Computed values

MnTe2 [Pa-3], (001) surface, 12.6 Å film | HSE06 hybrid DFT (remark: doubtful: the run may have ended in a false, metastable or unconverged electronic or spin state) | largest single-site spin moment (m_max): 4.225 μB